At the HSE06 hybrid DFT level, CdCu₂GeTeS₃ [Cm] shows a calculated direct gap Eg^dir of 1.26 eV, a volumetric mass density of 5.04 g/cm³ and an energy relative to competing phases of 32 meV atom⁻¹.
At the HSE06 hybrid DFT level, PbNaCsO₃ [Cmcm] shows a calculated direct gap Eg^dir of 2.44 eV, a calculated band gap in the presence of spin-orbit coupling of 2.41 eV and a calculated direct gap Eg,dir with spin-orbit coupling included of 2.41 eV.